Compound	Space group	Theory	Unit-cell volume (8 atoms) [Å³]
orthorhombic SrPd2Al	Pmmn	MACE-MPA-0 (machine-learned potential)	182.1